Calculations on hexagonal ZnIrLa (P-6m2) (+2.4% [1-100] uniaxial strain) with PET-MAD-S 1.6 (machine-learned potential) yield a lowest zone-centre optic mode frequency (negative when imaginary) of 57.24 cm⁻¹.